First-principles data

- Fe2CoNi5 [Pbam]: DFT-r2SCAN average Bader volume of Fe 10.2 Å³, average Bader volume of Co 10.9 Å³, average Bader volume of Ni 11.1 Å³
- SrTi4(PO4)6 [R-3]: DFT-r2SCAN V/N 13.0 A^3/atom
- ZrIrPtZn [I-4m2]: vdW-DF-cx DOS within ~0.2 eV of EF 0.311 states/eV per atom, Fermi-surface average of vF 7.280 10⁵ m/s
- Sc2FeCo2 [Immm]: DFT-r2SCAN resistivity × MFP, worst axis 32.6 ×10⁻¹⁶ Ω m²
- glassy YO (atomic ratio Y:O = 40:60), Hf-on-Y substitution (Hf(Y)), averaged over sites: DFT-HSE06 (remark: this method failed its lab check; a learned potential made the glass; only 3 of 6 sites gave a value) effective U for charge state 0 0.02 eV
- platinum monogermanide [C2/m]: DFT-r2SCAN imaginary part of the interband dielectric function at 0.5 eV 26, imaginary part of the interband dielectric function at 0.75 eV 26, imaginary part of the interband dielectric function at 1 eV 26, imaginary part of the interband dielectric function at 1.25 eV 27, imaginary part of the interband dielectric function at 1.5 eV 22, imaginary part of the interband dielectric function at 2 eV 18
- Sc2B [P-3m1]: optPBE-vdW lowest optical-branch frequency at the BZ center (negative for an imaginary mode) 184.8 cm⁻¹
- Ca2Ni4AgBi3 [P-4m2]: DFT-PBEsol (remark: without LO-TO splitting) maximum zone-center phonon frequency (no LO-TO splitting) 223 cm⁻¹